trigonal BaMg$_{2}$Sb$_{2}$ (barium magnesium antimonide) (P$\bar{3}$m1), O substitutional on Sb, in the growth that favours it most by r²SCAN+rVV10 with HSE06 band edges → formation energy at the VBM for charge state +1 1.98 eV, formation energy at the VBM for charge state 0 2.83 eV, formation energy at the VBM for charge state -1 4.15 eV
monoclinic RaEuF$_{5}$ (radium europium fluoride) (C2/c) by DFT (r2SCAN) → Eu–F nearest-neighbor distance 2.29 Å, Ra–F nearest-neighbor distance 2.75 Å
a-SnO$_{2}$, O monovacancy, mean over sites, Fermi level at the valence band's top, against O2 molecules by hybrid DFT (HSE06) (remark: this method failed its lab check; a learned potential made the glass) → defect formation energy E$_{f}$ in the +2 charge state -2.66 eV, defect formation energy E$_{f}$ in the 0 charge state 2.57 eV
Ca3MnBr2Cl6 (C2/m) by r²SCAN+U+rVV10 → manganese site moment 4.50 Bohr magnetons
tetragonal Ag$_{2}$HgSiSe$_{4}$ (I$\bar{4}$2m) by GW (G0W0 from r²SCAN) → quasiparticle weight at the valence band maximum 0.71, quasiparticle renormalization factor Z at the CBM 0.74
UFe5Sn (Pnma) by DFT (r2SCAN) → Fermi-level DOS including spin-orbit effects 0.73 per eV per atom
tetragonal Li$_{2}$BeSiTe$_{4}$ (I$\bar{4}$), at 4 GPa by PBEsol+D3(BJ) → computed E$_{g}$ (direct) 1.272 eV
orthorhombic Ti-Ta-Ni compound Ti$_{2}$TaNi (Ama2) by hybrid DFT (HSE06) → computed E$_{g}$ 0.00 eV